Simulation summary

r2SCAN+rVV10 gives C9H20ClO3PV (P-1) an electron effective mass mn* (density of states) of 10 m_e, an electron effective density of states (Nc) at room temperature of 8.2e+20 cm⁻³, an energy difference from the first conduction band to the next with the same spin of 0.03 eV, an opposite-spin CB edge relative to the overall CB minimum of 0.23 eV, a hole density-of-states effective mass of 15 m_e and an effective valence band density of states (300 K) of 1.4e+21 cm⁻³.